First-principles data

When Pt2Ni5V (space group Pbam) is calculated with r2SCAN, the ΔE_hull is 27 meV/atom, the E_coh is 5.13 eV atom⁻¹, the electronic DOS g(EF) is 1.21 per eV per atom, the γ_band is 22.88 mJ/(mol K²), the density is 12.67 g cm⁻³ and the formation energy with SOC is -0.222 eV atom⁻¹.

We ran r2SCAN on SnCuAs2 (space group Pmn2_1) and found that its ΔE_hull is 74 meV/atom, its E_coh is 3.23 eV atom⁻¹, its electronic DOS g(EF) is 0.44 per eV per atom, its γ_band is 4.16 mJ/(mol K²), its density is 5.81 g cm⁻³ and its formation energy with SOC is -0.002 eV atom⁻¹.

When AgCu3 (space group P4/nmm) is calculated with r2SCAN, the ΔE_hull is 57 meV/atom, the E_coh is 3.58 eV atom⁻¹, the electronic DOS g(EF) is 0.29 per eV per atom, the γ_band is 2.72 mJ/(mol K²) and the density is 9.59 g cm⁻³.

When a (100) surface slab of SnPd2Ti (~8 Å slab cut parallel to {110} of the tetragonal parent structure, with Rh occupying the outermost Pd sites) is calculated with PBEsol+DMFT, the electronic heat capacity coefficient is 20.876 mJ/(mol K²).

We ran r2SCAN on TiHf2C3 (space group P-3m1) and found that its Cv(50 K) is 13.8 J/(mol K), its Cv(100 K) is 42.6 J/(mol K), its Cv(200 K) is 84.6 J/(mol K), its Cv(298 K) is 110.4 J/(mol K), its Cv(600 K) is 137.4 J/(mol K) and its Cv(1000 K) is 145.2 J/(mol K).

We ran r2SCAN on ordered Sr0.5Ca0.5PdZn (space group P-3m1) and found that its ΔE_hull is 22 meV/atom, its E_coh is 3.09 eV atom⁻¹, its electronic DOS g(EF) is 0.37 per eV per atom, its γ_band is 2.61 mJ/(mol K²) and its density is 5.83 g cm⁻³.

When NiCrP2 (space group P6_3/mmc) is calculated with r2SCAN, the ΔE_hull is 106 meV/atom, the E_coh is 4.16 eV atom⁻¹, the electronic DOS g(EF) is 0.40 per eV per atom, the γ_band is 3.76 mJ/(mol K²) and the density is 5.72 g cm⁻³.

We ran PBEsol+DMFT on Ir4Cr (space group I4/m) and found that its electronic heat capacity coefficient is 13.470 mJ/(mol K²).